## Ba2PrSbO6 [R-3]
PBEsol results
calculated electronic band gap: 0.00 eV

## KBS4O12Cl4 [#9]
HSE06 results
calculated electronic band gap: 6.59 eV